compound	symmetry	theory	remark	directional harmonic mean hole mass ⟨1/mh*⟩⁻¹ [m_e]
HgCuAgGeTe4	I-4	HSE	doubtful: the gap is so narrow that the bands may be inverted	0.093